Simulation summary

- CrFe₂Ir [I-4m2, No. 119]: r²SCAN site moments (Cr) -2.80 μB, site moments (Ir) 0.43 μB
- CaY₂Sc [R3m, No. 160]: r²SCAN site moments (Ca) -0.07 μB
- Sr₂AcUO₆ [P2₁/c, No. 14]: r²SCAN+U site moments (U) 0.90 μB
- Y4CoRu [C2/c]: r²SCAN site moments (Co) -1.06 μB, site moments (Ru) 0.07 μB
- Ti₂CrNi [Fm-3m, No. 225]: r²SCAN site moments (Ti) 0.06 μB, site moments (Cr) -0.17 μB, site moments (Ni) 0.23 μB
- ZrTi5Mn4 [P4/mmm]: r²SCAN site moments (Zr) 0.04 μB
- VFeNiIr [Pmmm, No. 47]: r²SCAN site moments (V) -1.32 μB, site moments (Fe) 2.81 μB, site moments (Ni) 0.28 μB, site moments (Ir) 0.29 μB
- Zr3VPd12 [P4/mmm]: r²SCAN site moments (V) 1.92 μB